compound; symmetry; functional; result
Na4SnSe4; P-421c; r2SCAN+rVV10; "mean Bader charge (Na) 0.85 e; mean Bader charge (Sn) 1.28 e; mean Bader charge (Se) -1.17 e"
triclinic Cs₃Ga₃V₄O₁₆; P1̄, triclinic; r2SCAN; "mean Bader charge (Cs) 0.91 e; mean Bader charge (Ga) 2.02 e; mean Bader charge (V) 2.26 e; mean Bader charge (O) -1.11 e"
Li4NiCuGa2; P-4m2; r2SCAN; "mean Bader charge (Li) 0.84 e; mean Bader charge (Ni) -0.98 e; mean Bader charge (Cu) -0.88 e; mean Bader charge (Ga) -0.74 e"
MgHf2Ir2; P4/mbm; r2SCAN; "mean Bader charge (Mg) 1.45 e; mean Bader charge (Hf) 1.67 e; mean Bader charge (Ir) -2.40 e"
PrRuO3; Pnma; r2SCAN; "mean Bader charge (Pr) 2.21 e; mean Bader charge (Ru) 1.45 e; mean Bader charge (O) -1.22 e"
trigonal ordered NaSe₀.₇₅S₀.₂₅; P3m1, trigonal; r2SCAN; "mean Bader charge (Na) 0.86 e; mean Bader charge (Se) -0.82 e; mean Bader charge (S) -0.96 e"
rhombohedral Mg₄Rh₃Au; R3̄m, rhombohedral; r2SCAN; "mean Bader charge (Mg) 1.59 e; mean Bader charge (Rh) -1.57 e; mean Bader charge (Au) -1.65 e"
monoclinic RaCuS₃; P2₁, monoclinic; r2SCAN+rVV10; "mean Bader charge (Ra) 1.54 e; mean Bader charge (Cu) 0.57 e; mean Bader charge (S) -0.70 e"
tetragonal V₁₄FeRu; P4/mmm, tetragonal; r2SCAN; "mean Bader charge (V) 0.22 e; mean Bader charge (Fe) -1.22 e; mean Bader charge (Ru) -1.83 e"
orthorhombic Ba₂CuAu; Pmc2₁, orthorhombic; r2SCAN; "mean Bader charge (Ba) 1.09 e; mean Bader charge (Cu) -0.81 e; mean Bader charge (Au) -1.36 e"
monoclinic CdF₂·2H₂O; C2/m, monoclinic; r2SCAN+rVV10; "mean Bader charge (Cd) 1.49 e; mean Bader charge (O) -1.27 e; mean Bader charge (H) 0.65 e; mean Bader charge (F) -0.78 e"
tetragonal Th₄Si₂AsSe; I4/mmm, tetragonal; r2SCAN+rVV10; "mean Bader charge (Th) 1.75 e; mean Bader charge (Si) -1.85 e; mean Bader charge (As) -1.82 e; mean Bader charge (Se) -1.49 e"
Fr2CrBr4; I4/mmm; r2SCAN+U+rVV10; "mean Bader charge (Fr) 0.85 e; mean Bader charge (Cr) 1.27 e; mean Bader charge (Br) -0.74 e"
TiFeAs; Pnma; r2SCAN; "mean Bader charge (Ti) 1.32 e; mean Bader charge (Fe) 0.11 e; mean Bader charge (As) -1.43 e"
triclinic Pd₄Au₇; P1̄, triclinic; r2SCAN; "mean Bader charge (Pd) 0.08 e; mean Bader charge (Au) -0.05 e"
orthorhombic ScAu; Cmcm, orthorhombic; r2SCAN; "mean Bader charge (Sc) 1.65 e; mean Bader charge (Au) -1.65 e"